DFT (r2SCAN) gives orthorhombic Ho<sub>3</sub>S<sub>4</sub> (space group Cmmm) a cell volume V of 327.9 Å³ and a number of atoms in the cell of 14.
DFT (PBE) gives ScAlO3 perovskite (space group Pnma) a cell volume (Z = 4) of 191.1 Å³.
SevenNet-l3i5 (machine-learned potential) gives orthorhombic Al<sub>2</sub>ScGaO<sub>6</sub> (space group Imm2) a unit cell volume of 192.2 Å³ and a number of atoms in the cell of 20.
rVV10 gives monoclinic WVNbTaTe<sub>8</sub> (space group Cm) a unit cell volume (24 atoms) of 655.5 Å³.